First-principles data

Q: What does r2SCAN give for YAgGe2S4 (P2/m)?
A: The calculated density is 4.713 g/cm^3, the average nearest-neighbor distance is 2.716 angstrom, the lattice parameter a is 6.598 angstrom, the cell length b is 3.895 angstrom, the lattice constant c is 6.832 angstrom and the interaxial angle β in the conventional cell is 109.3 degrees.

Task: estimate the PBEsol result for Al4P3As (R-3m).
Answer: calculated density 3.474 g/cm^3, average nearest-neighbor distance 2.516 angstrom, lattice parameter a 3.581 angstrom, lattice constant c 35.62 angstrom and average nearest-neighbor distance at the 6-coordinate Al site 2.546 angstrom

Q: What does r2SCAN give for TaRuSi (tantalum ruthenium silicide) (Ima2)?
A: The calculated density is 11.8 g/cm^3.

Q: What does rev-vdW-DF2 give for Sn2Se2S (R-3m)?
A: The calculated density is 5.66 g/cm^3, the formation energy ΔE_cp relative to the most competing phases is 13 meV/atom and the density of states at the Fermi level is 0.33 per eV per atom.

Q: What does r2SCAN give for Ga2S2Se (I41md)?
A: The calculated density is 3.759 g/cm^3, the average nearest-neighbor distance is 2.302 angstrom, the lattice parameter a is 6.903 angstrom, the lattice constant c is 10.48 angstrom and the avg. distance from Se to its 2 NNs is 2.351 angstrom.

Q: What does r2SCAN give for In2AlI5 (indium aluminum iodide) (C2/m)?
A: The calculated density is 4.12 g/cm^3, the formation energy ΔE_cp relative to the most competing phases is 32 meV/atom and the cohesive energy (E_coh) is 2.49 eV/atom.

Q: What does BEEF-vdW give for the Mg-Pd compound MgPd3 (I4/mmm)?
A: The calculated density is 8.86 g/cm^3, the formation energy ΔE_cp relative to the most competing phases is -6 meV/atom and the density of states at the Fermi level is 1.00 per eV per atom.

Task: estimate the r2SCAN result for the Ta-Fe-Co compound TaFeCo (Imma).
Answer: calculated density 12.5 g/cm^3

Task: estimate the r2SCAN result for the Ru-Ir-Cu compound RuIrCu2 (P-3m1).
Answer: calculated density 13.46 g/cm^3, formation energy ΔE_cp relative to the most competing phases 126 meV/atom, cohesive energy (E_coh) 5.19 eV/atom and density of states at the Fermi level 0.67 per eV per atom

Q: What does r2SCAN give for Li5NbO5 (lithium niobium oxide) (C2/m)?
A: The calculated density is 3.24 g/cm^3, the formation energy ΔE_cp relative to the most competing phases is 10 meV/atom and the cohesive energy (E_coh) is 5.03 eV/atom.

Q: What does r2SCAN give for BiGaO3 (bismuth gallium oxide) (P4mm)?
A: The calculated density is 8.46 g/cm^3, the formation energy ΔE_cp relative to the most competing phases is 35 meV/atom and the cohesive energy (E_coh) is 4.40 eV/atom.

Q: What does r²SCANh give for Sn3Te4 (tin telluride) (R-3m)?
A: The calculated density is 6.30 g/cm^3 and the formation energy ΔE_cp relative to the most competing phases is 2 meV/atom.

Q: What does r²SCAN+rVV10 give for amorphous Nb57La43 oxide (remark: a learned potential made the glass)?
A: The mass density (ρ) is 5.291 g/cm^3, the Young modulus is 70.6 GPa, the average cation coordination number is 6.41, the average bond distance is 2.238 angstrom and the energy of formation is -3.27 eV/atom.

In the lab, BiAlO3 (perovskite, R3c) shows a density of 8.201 g/cm³ (from unit-cell volume).
Task: estimate the r2SCAN result for BiAlO3 (bismuth aluminum oxide) (P212121) (non-spin-polarized).
Answer: calculated density 6.39 g/cm^3 and cohesive energy (E_coh) 5.13 eV/atom

Q: What does r2SCAN give for Ge4SnSe2Te3 (R-3m)?
A: The calculated density is 6.116 g/cm^3, the average nearest-neighbor distance is 2.931 angstrom, the lattice parameter a is 4.181 angstrom, the lattice constant c is 51.11 angstrom and the average nearest-neighbor distance at the 6-coordinate Ge site is 2.948 angstrom.

Q: What does r2SCAN give for Ag6(TeO6)(O2) (R-3)?
A: The calculated density is 7.20 g/cm^3, the formation energy ΔE_cp relative to the most competing phases is 42 meV/atom and the cohesive energy (E_coh) is 3.19 eV/atom.

Task: estimate the r²SCAN+rVV10 result for NaLiC2O4·8H2O (P-1).
Answer: calculated density 1.77 g/cm^3, formation energy ΔE_cp relative to the most competing phases 51 meV/atom and cohesive energy (E_coh) 4.00 eV/atom

Task: estimate the r2SCAN result for Ba3LaTa3O12 (barium lanthanum tantalum oxide) (R3m).
Answer: calculated density 8.08 g/cm^3

In experiments on Ta3Ge (Fe3P type, I-4), the density is 14.83 g/cm³ (X-ray density, X-ray powder diffraction).
Q: What does r2SCAN give for Ta3Ge (tantalum germanide) (P42/n)?
A: The calculated density is 14.82 g/cm^3, the formation energy ΔE_cp relative to the most competing phases is -39 meV/atom, the cohesive energy (E_coh) is 7.27 eV/atom and the density of states at the Fermi level is 0.47 per eV per atom.

In experiments on NdSBr (P21/c), the density is 5.1 g/cm³ (monoclinic, X-ray density).
Task: estimate the r2SCAN result for NdSBr (P21/c).
Answer: calculated density 4.94 g/cm^3 and formation energy ΔE_cp relative to the most competing phases -16 meV/atom

Task: estimate the r²SCAN+rVV10 result for a-Ga2O3-ZrO2-In2O3-ZnO (24.6 mol% Ga2O3, 23.9 mol% ZnO and 16.2 mol% In2O3, balance ZrO2) (remark: a learned potential made the glass).
Answer: mass density (ρ) 5.659 g/cm^3, Young modulus 110.963 GPa, average cation coordination number 5.238, average bond distance 2.044 angstrom and energy of formation -2.348 eV/atom

Task: estimate the HSE06 result for telluronevskite (Bi3TeSe2).
Answer: calculated density 7.73 g/cm^3 and formation energy ΔE_cp relative to the most competing phases 8 meV/atom

Task: estimate the r2SCAN result for MgPtGe (F-43m).
Answer: calculated density 8.81 g/cm^3, formation energy ΔE_cp relative to the most competing phases 31 meV/atom, cohesive energy (E_coh) 4.37 eV/atom and density of states at the Fermi level 0.43 per eV per atom

Task: estimate the r2SCAN result for PrCu2In (Fm-3m).
Answer: calculated density 8.17 g/cm^3, formation energy ΔE_cp relative to the most competing phases 46 meV/atom and density of states at the Fermi level 0.32 per eV per atom